crystal & theory & remark & result \\
\hline
Ni(111) in contact with BaO-terminated BaZrO$_{3}$(001) & r2SCAN+rVV10 & this method failed a lab check: a work of adhesion's change between two substrates & work of separation (WoS) 1.04 J/m2; metal–substrate work of adhesion W$_{a}$ (not exceeding 2σ_metal) 1.04 J/m2; contact angle θ 125 deg \\
P63/mcm Zr5Si3(10-11) on I4/mcm CuAl2(101) & r2SCAN+rVV10 & - & work of interfacial separation 3.49 J/m2; shortest distance across the interface 2.42 Å; contact potential difference -1.25 eV \\